With r2SCAN shifted to the HSE06 gap, we obtain for KLiN2H4S2O6 [No. 4] an onset of direct absorption at 1 per μm of 8.15 eV, a calculated onset above band gap of 0.86 eV, an onset of direct absorption at 10 per μm of 9.29 eV, a direct absorption at 589 nm of 0.00 per μm and an efficiency of an ideal solar cell 0.5 μm thick by direct absorption of 0.0 %. With r2SCAN+rVV10 shifted to the HSE06 gap, we obtain for Cs4CaBr6 [R-3c] an onset of direct absorption at 1 per μm of 5.58 eV, a calculated onset above band gap of 0.03 eV, an onset of direct absorption at 10 per μm of 6.32 eV, a direct absorption at 589 nm of 0.00 per μm and an efficiency of an ideal solar cell 0.5 μm thick by direct absorption of 0.0 %. With r2SCAN+rVV10 shifted to the HSE06 gap, we obtain for KTb(C2O4)(SO4)·H2O [P21/c] (remark: 4f levels left out) an onset of direct absorption at 1 per μm of 5.21 eV, a calculated onset above band gap of 0.15 eV, an onset of direct absorption at 10 per μm of 6.47 eV, a direct absorption at 589 nm of 0.00 per μm and an efficiency of an ideal solar cell 0.5 μm thick by direct absorption of 0.0 %. Calculations on Cs2Pb(NO3)2Cl2 [No. 141] with r2SCAN shifted to the HSE06 gap + spin-orbit coupling yield an onset of direct absorption at 1 per μm of 3.22 eV, a calculated onset above band gap of 0.00 eV, an onset of direct absorption at 10 per μm of 4.18 eV, a direct absorption at 589 nm of 0.00 per μm and an efficiency of an ideal solar cell 0.5 μm thick by direct absorption of 2.7 %. With r2SCAN shifted to the HSE06 gap, we obtain for Na6Hf2O7 [No. 2] an onset of direct absorption at 1 per μm of 4.58 eV, a calculated onset above band gap of 0.08 eV, an onset of direct absorption at 10 per μm of 5.21 eV, a direct absorption at 589 nm of 0.00 per μm and an efficiency of an ideal solar cell 0.5 μm thick by direct absorption of 0.0 %. Calculations on AsOCl [No. 5] with r2SCAN+rVV10 shifted to the HSE06 gap yield an onset of direct absorption at 1 per μm of 4.42 eV, a calculated onset above band gap of 0.01 eV, an onset of direct absorption at 10 per μm of 4.91 eV, a direct absorption at 589 nm of 0.00 per μm and an efficiency of an ideal solar cell 0.5 μm thick by direct absorption of 0.0 %. With r2SCAN+rVV10 shifted to the HSE06 gap, we obtain for C11H10Cl2N2 [No. 9] an onset of direct absorption at 1 per μm of 3.76 eV, a calculated onset above band gap of 0.01 eV, an onset of direct absorption at 10 per μm of 3.79 eV, a direct absorption at 589 nm of 0.00 per μm and an efficiency of an ideal solar cell 0.5 μm thick by direct absorption of 0.4 %. Calculations on Ra2(NO3)(OH)3 [No. 189] with r2SCAN shifted to the HSE06 gap yield an onset of direct absorption at 1 per μm of 4.88 eV, a calculated onset above band gap of 0.56 eV, an onset of direct absorption at 10 per μm of 6.81 eV, a direct absorption at 589 nm of 0.00 per μm and an efficiency of an ideal solar cell 0.5 μm thick by direct absorption of 0.0 %. With r2SCAN+U shifted to the HSE06 gap, we obtain for LiUF4 [C2/c] an onset of direct absorption at 1 per μm of 3.15 eV, a calculated onset above band gap of 0.21 eV, an onset of direct absorption at 10 per μm of 3.91 eV, a direct absorption at 589 nm of 0.00 per μm and an efficiency of an ideal solar cell 0.5 μm thick by direct absorption of 2.7 %. With r2SCAN+rVV10 shifted to the HSE06 gap, we obtain for KAg2IrCl6 [No. 148] an onset of direct absorption at 1 per μm of 3.76 eV, a calculated onset above band gap of 0.08 eV, an onset of direct absorption at 10 per μm of 5.37 eV, a direct absorption at 589 nm of 0.00 per μm and an efficiency of an ideal solar cell 0.5 μm thick by direct absorption of 0.4 %. Calculations on SrZnF4 [I41/a] with r2SCAN shifted to the HSE06 gap yield an onset of direct absorption at 1 per μm of 7.68 eV, a calculated onset above band gap of 0.07 eV, an onset of direct absorption at 10 per μm of 8.53 eV, a direct absorption at 589 nm of 0.00 per μm and an efficiency of an ideal solar cell 0.5 μm thick by direct absorption of 0.0 %. Calculations on Sr3In2(PO4)4 [No. 14] with r2SCAN shifted to the HSE06 gap yield an onset of direct absorption at 1 per μm of 6.73 eV, a calculated onset above band gap of 0.83 eV, an onset of direct absorption at 10 per μm of 7.41 eV, a direct absorption at 589 nm of 0.00 per μm and an efficiency of an ideal solar cell 0.5 μm thick by direct absorption of 0.0 %.